When Ba$_6$Pt$_2$Au [P$\bar{3}$1m] is calculated with r2SCAN+rVV10, the density of states at the Fermi level is 0.64 per eV per atom.

We ran r2SCAN on Au$_8$Zn$_5$Ga [I$\bar{4}$] and found that its density of states at the Fermi level is 0.29 per eV per atom.

When Li2AgGe [R-3m] is calculated with r2SCAN, the density of states at the Fermi level is 0.14 per eV per atom.

When Ba2Mg6AgGa [R-3m] is calculated with r2SCAN, the density of states at the Fermi level is 0.47 per eV per atom.

When Ca$_3$PdAg$_2$ [P4/mmm] is calculated with r2SCAN, the density of states at the Fermi level is 0.57 per eV per atom.

When Mg2Au3Al2 [C2/m] is calculated with r2SCAN, the density of states at the Fermi level is 0.32 per eV per atom.

When La$_3$Cu$_2$Sn$_7$ [Cmmm] is calculated with r2SCAN, the density of states at the Fermi level is 0.42 per eV per atom.

We ran r2SCAN+rVV10 on Sm$_8$CrTe$_{13}$Cl [Cmc2$_1$] and found that its density of states at the Fermi level is 0.049 per eV per atom.

We ran r2SCAN on Sr$_3$ZnSn$_2$ [Pnma] and found that its density of states at the Fermi level is 0.37 per eV per atom.

We ran r2SCAN on Ti$_4$BiSb [I4mm] and found that its density of states at the Fermi level is 0.52 per eV per atom.

We ran r2SCAN on Li$_3$Zn$_2$Sn$_4$ [P6$_3$/mmc] and found that its density of states at the Fermi level is 0.20 per eV per atom.

We ran r2SCAN on TiPdPtGa [I$\bar{4}$m2] and found that its density of states at the Fermi level is 0.31 per eV per atom.

We ran r2SCAN on Zn$_5$Al [Cmmm] and found that its density of states at the Fermi level is 0.30 per eV per atom.

When Sr$_6$Ni$_2$RuO$_{12}$ [C2/m] is calculated with r2SCAN+U, the density of states at the Fermi level is 0.29 per eV per atom.

When Ti$_6$GaC$_4$ [Cmcm] is calculated with r2SCAN, the density of states at the Fermi level is 0.41 per eV per atom.

When PdAu$_3$In$_2$ [C2/m] is calculated with r2SCAN, the density of states at the Fermi level is 0.28 per eV per atom.

We ran r2SCAN on RhIrAl$_2$ [Fm$\bar{3}$m] and found that its density of states at the Fermi level is 0.29 per eV per atom.

We ran r2SCAN on WPd4Pt4 [I4/mmm] and found that its density of states at the Fermi level is 0.94 per eV per atom.

We ran r2SCAN on Nb$_2$CrB$_2$ [P4/mbm] and found that its density of states at the Fermi level is 0.27 per eV per atom.

When Ti$_6$TaFe$_5$ [Immm] is calculated with r2SCAN, the density of states at the Fermi level is 0.80 per eV per atom.

When Mg$_4$TaRh$_5$ [P4/mmm] is calculated with r2SCAN, the density of states at the Fermi level is 0.38 per eV per atom.

When FeIr$_6$Ga [P4/mmm] is calculated with r2SCAN, the density of states at the Fermi level is 0.90 per eV per atom.

We ran r2SCAN on W$_2$Pd$_3$Pt$_4$ [C2/m] and found that its density of states at the Fermi level is 0.40 per eV per atom.

When Ti5Au2Si2 [Cmce] is calculated with r2SCAN, the density of states at the Fermi level is 0.78 per eV per atom.